{"compound": "FeSi2", "space_group": "P4/mmm, no. 123", "method": "GAM", "volume of the conventional unit cell [Å³]": 35.07, "number of atoms in the cell": 3, "volume per atom [Å³]": 11.69}
{"compound": "MgZr3N", "space_group": "C2/m", "method": "r2SCAN", "cell volume V (Z = 4) [Å³]": 373.2}
{"compound": "Na2O", "space_group": "Fm-3m", "method": "PBEsol", "volume of the conventional unit cell [Å³]": 170.0, "number of atoms in the cell": 12, "volume per atom [Å³]": 14.17}
{"compound": "Al5P2As3", "space_group": "I-4m2, no. 119", "method": "MACE-MPA-0 (machine-learned potential)", "volume of the unit cell [Å³]": 444.8, "number of formula units Z": 2, "volume per atom [Å³]": 22.24}
{"compound": "MnCN2", "space_group": "R-3m, no. 166", "method": "r2SCAN+rVV10", "unit cell volume (hexagonal axes) [Å³]": 134.9, "number of atoms in the cell": 12, "volume per atom [Å³]": 11.24}
{"compound": "Heusler LiAg2Sn", "space_group": "Fm-3m", "method": "PBE", "volume of the conventional unit cell [Å³]": 298.7, "number of formula units Z": 4}
{"compound": "zinc-blende ZnO", "method": "r2SCAN+rVV10", "cell volume [Å³]": 93.52, "number of atoms in the cell": 8}
{"compound": "C28H10F8Se4", "space_group": "P21/c, no. 14", "method": "r2SCAN+D3(BJ)+SOC", "volume of the unit cell [Å³]": 1168, "number of formula units Z": 2}
{"compound": "AgMg2Sr", "space_group": "P4/mmm, no. 123", "method": "MACE-MPA-0 (machine-learned potential)", "cell volume [Å³]": 106.5, "number of formula units Z": 1, "volume per atom [Å³]": 26.63}
{"compound": "InPdSb", "space_group": "P4/nmm, no. 129", "method": "rSCAN", "unit cell volume (Z = 2) [Å³]": 136.8, "volume per atom [Å³]": 22.80}
{"compound": "MgNiSiO4", "space_group": "Imma", "method": "r2SCAN+U", "unit cell volume [Å³]": 261.5, "number of atoms in the cell": 28}
{"compound": "CrIr3", "space_group": "Pm-3m", "method": "r2SCAN", "cell volume (Z = 1) [Å³]": 55.41}
{"compound": "AuSeCl", "space_group": "P-1", "method": "r2SCAN+rVV10", "unit cell volume [Å³]": 157.1, "number of atoms in the cell": 6, "volume per atom [Å³]": 26.19}
{"compound": "SnInCl3", "space_group": "R-3, no. 148", "method": "rev-vdW-DF2", "cell volume (hexagonal axes, 30 atoms) [Å³]": 927.9, "volume per atom [Å³]": 30.93}
{"compound": "WNbCsO6", "space_group": "Cc, no. 9", "method": "HSE06", "unit-cell volume (Z = 4) [Å³]": 564.8, "volume per atom [Å³]": 15.69}
{"compound": "SnLa", "space_group": "P21/m, no. 11", "method": "MACE-MPA-0 (machine-learned potential)", "unit cell volume [Å³]": 128.7, "number of atoms in the cell": 4, "volume per atom [Å³]": 32.18}
{"compound": "In2Ir3Ac", "space_group": "P6/mmm, no. 191", "method": "PBE", "unit-cell volume (6 atoms) [Å³]": 126.0, "volume per atom [Å³]": 21.00}
{"compound": "Al2WNbN4", "space_group": "P3m1, no. 156", "method": "PBEsol", "conventional cell volume [Å³]": 182.4, "number of atoms in the cell": 16, "volume per atom [Å³]": 11.40}
{"compound": "ZnPtZr4", "space_group": "I422, no. 97", "method": "r2SCAN", "unit cell volume (12 atoms) [Å³]": 241.3, "volume per atom [Å³]": 20.11}
{"compound": "Sn6SiO8", "space_group": "F-43m", "method": "HSE06", "unit cell volume [Å³]": 1118, "number of formula units Z": 4}
{"compound": "WC", "space_group": "Fm-3m, no. 225", "method": "r2SCAN", "unit-cell volume [Å³]": 83.18, "number of formula units Z": 4}
{"compound": "Zr2SrPbO6", "space_group": "P4mm, no. 99", "method": "SevenNet-0 (machine-learned potential)", "volume of the unit cell [Å³]": 150.5, "number of formula units Z": 1}
{"compound": "Cd3Cu3VTi", "space_group": "P4mm, no. 99", "method": "SevenNet-0 (machine-learned potential)", "remark": "doubtful: it relaxed to a cell whose proportions differ from the given one's by over 8%", "volume of the unit cell (Z = 1) [Å³]": 129.3, "volume per atom [Å³]": 16.16}
{"compound": "rutile-type CoF2", "method": "optB88-vdW", "unit-cell volume (Z = 2) [Å³]": 70.50}
{"compound": "PrRbO2", "space_group": "Cmcm, no. 63", "method": "r2SCAN", "unit cell volume [Å³]": 643.8, "number of formula units Z": 8, "volume per atom [Å³]": 20.12}
{"compound": "C16H30Si2", "space_group": "P-1, no. 2", "method": "r2SCAN+rVV10", "unit cell volume [Å³]": 429.1, "number of formula units Z": 1, "volume per atom [Å³]": 8.940}
{"compound": "In3SbAs2", "space_group": "P3m1, no. 156", "method": "LAK", "conventional cell volume [Å³]": 194.6, "number of atoms in the cell": 6, "volume per atom [Å³]": 32.44}
{"compound": "Be3CdSe2Te2", "space_group": "Fmm2", "method": "MACE-MPA-0 (machine-learned potential)", "volume of the conventional unit cell (Z = 4) [Å³]": 735.4}
{"compound": "ordered ZnS0.5Se0.5", "space_group": "P-4m2, no. 115", "method": "RPBE", "unit-cell volume (8 atoms) [Å³]": 179.9}
{"compound": "Pt2CoCr", "space_group": "P4/mmm, no. 123", "method": "HSE12s", "remark": "doubtful: the cell isn't fully relaxed", "unit cell volume (4 atoms) [Å³]": 57.95, "volume per atom [Å³]": 14.49}
{"compound": "Hf2CsN3", "space_group": "P63/mmc, no. 194", "method": "r2SCAN+rVV10", "cell volume V [Å³]": 181.1, "number of atoms in the cell": 12}
{"compound": "TaTiMn4", "space_group": "F-43m", "method": "mBEEF", "remark": "doubtful", "volume of the unit cell [Å³]": 313.0, "number of formula units Z": 4}